Calculated properties

## rhombohedral Co₃Se₈ (cobalt selenide) in R3̄
r2SCAN results
largest atomic moment: 0.51 μB
magnetisation: 0.06 T
size of the spin polarisation at Fermi level: 100 %
lead of parallel spins over the best other order: 8 meV per magnetic atom

## rhombohedral As1 F6 Li1 in R3̄
HSE06 results
calculated band gap: 8.38 eV

## rhombohedral Li₃Cu₃N₂ (lithium copper nitride) in R32
r2SCAN results
density: 3.69 g/cm³
cohesive energy: 3.51 eV/atom

## hexagonal intermetallic LaAu₂Al₃ in P6/mmm
PBE results
density: 8.50 g/cm³
energy above competing phases: 25 meV/atom
cohesive energy: 4.10 eV/atom
states at Fermi level: 0.31 per eV per atom

## tetragonal RhO (rhodium oxide) in P4₂/mmc
r2SCAN results
density: 8.71 g/cm³
cohesive energy: 4.81 eV/atom
states at Fermi level: 0.598 per eV per atom

## K3Be4As4 in P-6m2
r2SCAN results
density: 2.80 g/cm³
cohesive energy: 3.04 eV/atom
states at Fermi level: 0.41 per eV per atom

## hexagonal BaHfS₃ (barium hafnium sulfide) in P6₃/mmc
r2SCAN results
formation energy: -2.08 eV/atom

## monoclinic Na₅ReO₆ (sodium rhenium oxide) in C2/m
r2SCAN results
density: 4.65 g/cm³
energy above competing phases: -115 meV/atom
cohesive energy: 4.41 eV/atom

## tetragonal CdIn₂S₄ (cadmium indium sulfide) in I4̄
r2SCAN results
density: 4.25 g/cm³
experiment: CdIn2S4 (spinel, Fd-3m): density 4.93 g/cm³

## tetragonal Sr₂RuN₂ (strontium ruthenium nitride) in I4/mmm, compare: mixture
LDA results
calculated band gap in LDA: 0.00 eV

## cubic Pd₄Al₅Si₃ (palladium aluminum silicide) in P4̄3m, wavelength: 585, thickness: 10
PBEsol results
redness a*: 26
yellowness b*: -16
chroma C*: 31
share of sunlight that a flat surface absorbs: 30 %
transmittance of daylight through a film 10 nm thick: 56 %
width of the hyperbolic range of photon energy: 0.00 eV

## tetragonal intermetallic MnPdAu in I4mm
r2SCAN results
largest atomic moment: 4.11 μB
magnetisation: 0.00 T
size of the spin polarisation at Fermi level: 0.0 %
lead of parallel spins over the best other order: -81.6 meV per magnetic atom